First-principles data

formula	space group	system	functional	remark	result
Ba2PO3N	Pnma, #62	calculated at 300 K	r2SCAN	-	wavenumber below which modes carry 50% of the heat in a polycrystal with 100 nm grains 49 1/cm; wavenumber below which modes carry 90% of the heat in a polycrystal with 100 nm grains 253 1/cm
Ca2MgRh4Ge3	P-4m2	-	r2SCAN	-	zz component of the Ca electric-field-gradient tensor in its principal axis system 0.95 ×10²¹ V/m²; Ca quadrupolar asymmetry parameter η_Q 0.05; magnitude of the Ca quadrupole coupling constant 0.934 MHz; highest NQR transition frequency for Ca 0.200 MHz; zz component of the Mg electric-field-gradient tensor in its principal axis system 0.27 ×10²¹ V/m²; Mg quadrupolar asymmetry parameter η_Q 0.00
InAu4Ca3	R-3m, #166	-	r2SCAN	-	color coordinate L* 86; CIE 1976 a* coordinate 1; yellowness (b*) 5; CIE 1976 a,b chroma 5
Hf2MoIr	Fm-3m	-	r2SCAN	-	Hf 5d PDOS per atom integrated over occupied states 3.0; E_F-referenced center of mass of the occupied Hf 5d partial DOS -2.24 eV; Mo 4d PDOS per atom integrated over occupied states 5.6; E_F-referenced center of mass of the occupied Mo 4d partial DOS -1.27 eV; Ir 5d PDOS per atom integrated over occupied states 7.9; E_F-referenced center of mass of the occupied Ir 5d partial DOS -3.14 eV
Li2O	Fm-3m, #225	Re dopant on a Li site, 1 in every 32 substituted	r2SCAN	-	net spin magnetisation per cell 4 Bohr magnetons; highest spin magnetic moment among all atomic sites 2.991 Bohr magnetons
ZnCu4La	F-43m, #216	-	r2SCAN	-	color coordinate L* 83; CIE 1976 a* coordinate -2; yellowness (b*) 6; CIE 1976 a,b chroma 6
CoNiSb4	P2/m	-	r2SCAN	-	modulus of rigidity (G) 51.7 GPa; tensile modulus 133 GPa; Poisson's ratio σ 0.28; theoretical density 8.09 g/cm3; B 101 GPa; universal anisotropy index A^U 3.1
C12H8CdN2O4S	P-42_1m, #113	-	r2SCAN	-	powder SHG coefficient 0.03 pm/V; maximum SHG coefficient d for parallel pump and harmonic polarizations 0.04 pm/V; Miller's ratio 0.005 pm/V
CaSeO3·6H2O	R3, #146	-	r2SCAN+rVV10 shifted to the HSE06 gap	-	lowest photon energy with direct absorption coefficient α_dir ≥ 1 μm⁻¹ 6.75 eV; calculated optical absorption onset relative to E_g 0.03 eV; lowest photon energy with direct absorption coefficient α_dir ≥ 10 μm⁻¹ 6.75 eV; optical absorption coefficient for vertical transitions at a wavelength of 589 nm 0.00 per μm; limiting efficiency of a 0.5-micrometre-thick solar cell based on the direct absorption spectrum 0.0 %
CaGeSe2	Pm	-	r2SCAN+rVV10	-	effective hole mass parallel to b 0.29 m_e; effective hole mass along a direction 16° from the a axis 0.31 m_e; m_h* (16° from c*) 0.64 m_e
MgIn2HfO6	R3	-1.5% uniaxial strain along [11-20]	HSE06	-	lowest zone-center optical phonon frequency (negative if imaginary) 124.5 1/cm
Au4NbTi	P4/mmm, #123	-	r2SCAN	-	magnitude of the Nb quadrupole coupling constant 34.1 MHz; highest NQR transition frequency for Nb 5.68 MHz
ordered Mg0.5Zn0.5Se	P3m1, #156	Se vacancy, 1a site (0, 0, 0.62), most favorable growth conditions for the defect	r2SCAN+rVV10 with HSE06 band edges	further charges may be stable	energy of formation for net charge +2 with the electron chemical potential at the VBM -1.10 eV; energy of formation for net charge 0 with the electron chemical potential at the VBM 2.51 eV; energy of formation for net charge -1 with the electron chemical potential at the VBM 5.25 eV; energy of formation for net charge -2 with the electron chemical potential at the VBM 7.89 eV
MgAg3Sn	Cmcm	-	r2SCAN	-	reflectance dip wavelength 490 nm; R_min at the reflectivity dip 63 %
ordered Hf0.25Ti0.75O2	P-1, #2	Al dopant on a Ti site, 2i, frac. coords. 0.23 0.79 0.52, growth conditions minimizing the defect's E_form	r2SCAN with HSE06 band edges	-	energy of formation for net charge +1 with the electron chemical potential at the VBM 0.86 eV; energy of formation for net charge -1 with the electron chemical potential at the VBM 2.53 eV
Cr2MnSe4	P-1, #2	-	PBEsol	-	lattice parameter along the a axis 3.570 angstrom; cell length b 6.234 angstrom; c lattice constant 6.778 angstrom; theoretical density 6.101 g/cm3; average nearest-neighbor distance 2.495 angstrom
Pd2La2O5 (201)	P4_2/m, #84	-	r2SCAN	-	surface formation energy 1.2 J/m^2
melt-quenched amorphous Ge–Si–As–Se (16 at.% Ge, 7 at.% Si, 9 at.% As and 68 at.% Se)	-	-	r2SCAN+rVV10	a learned potential made the glass; this method failed its lab check; its conductivities tend to be low	k_AF (T = 300 K) 0.135 W m⁻¹ K⁻¹; thermal diffusivity κ/(ρc) at 300 K 0.108 mm²/s
Ru4CoSc5	P4/mmm, #123	-	r2SCAN	-	slope of ln(magnetic moment) vs. ln(volume) 2.39; B 137 GPa
NpU3Tl3S8	R-3m, #166	-	r2SCAN+rVV10	-	transport spin polarization 100 %
InLaTeO6	P312, #149	-	r2SCAN	without LO-TO splitting	highest Γ-point phonon frequency 699 1/cm
andalusite-type Al2GeO5	-	-	r2SCAN	-	hull distance 22 meV/atom; cohesive energy E_c 5.90 eV per atom; theoretical density 3.79 g/cm3
Al4Au3La2Sb	P-4m2, #115	-	r2SCAN	-	Bader partial charge averaged over La sites 1.53 e; Bader partial charge averaged over Au sites -2.62 e; Bader partial charge averaged over Al sites 1.52 e; Bader partial charge averaged over Sb sites -1.27 e
Pd14MnV	P4/mmm, #123	-	r2SCAN	-	saturation magnetization 0.25 T; spin polarization ratio at the Fermi level -46 %
PuCa2BaCl8	P2/m, #10	-	r2SCAN+rVV10 shifted to the HSE06 gap	-	static refractive index n(0) 1.79; high-frequency dielectric constant 3.21; n at 589 nm 1.81; Δn(λ → ∞) 0.150; double refraction for 589 nm light 0.064; lowest photon energy with direct absorption coefficient α_dir ≥ 1 μm⁻¹ 1.69 eV
InTiHf2	I4/mmm, #139	-	r2SCAN	-	smallest hafnium–hafnium separation d_min 3.01 angstrom; Ti–In nearest-neighbor distance 3.01 angstrom
NiYP	P-6m2, #187	-	r2SCAN	-	Bader partial charge averaged over Y sites 1.78 e; Bader partial charge averaged over Ni sites -0.53 e; Bader partial charge averaged over P sites -1.25 e
Ca5Mn4O9	Cm	at 300 K	r2SCAN+U	-	phonon thermal conductivity 3.5 W m⁻¹ K⁻¹; phonon thermal conductivity of the isotopically pure crystal 3.5 W m⁻¹ K⁻¹; lattice contribution to the thermal conductivity with 100 nm grains 2.6 W m⁻¹ K⁻¹; lattice component of thermal diffusivity 1.3 mm²/s; constant-volume volumetric heat capacity ρc_v 2.82 MJ/(m³ K); anharmonic phonon linewidth as a percentage of phonon frequency (weighted by heat capacity) 4.3
HfAgScS4	Imma, #74	-	PET-OMAD-S (machine-learned potential)	-	lowest zone-center optical phonon frequency (negative if imaginary) 53.46 1/cm; average lattice thermal conductivity at 300 K 2.341 W m⁻¹ K⁻¹; κ_l,avg (300 K, no isotope scattering) 2.348 W m⁻¹ K⁻¹
Ni2BaGe (11-20)	R-3m, #166	8.2 Å thin film	vdW-DF	-	work function φ 2.2 eV
ordered SrSe0.75S0.25	P4/mmm, #123	S vacancy	r2SCAN+rVV10 with HSE06 band edges	further charges may be stable	ZPL of the conduction-band-to-defect transition (initial charge state +2) 1.75 eV; mean phonon energy E_ph for capture of an electron by the +2 charge state 17 meV
K2CuC2O6	Fdd2, #43	-	r2SCAN+U	-	K 3p PDOS per atom integrated over occupied states 6.0; band center ε_3p − E_VBM of occupied K states -11.56 eV; Cu 3d PDOS per atom integrated over occupied states 9.2; band center ε_3d − E_VBM of occupied Cu states -3.46 eV; C 2p PDOS per atom integrated over occupied states 1.4; band center ε_2p − E_VBM of occupied C states -6.03 eV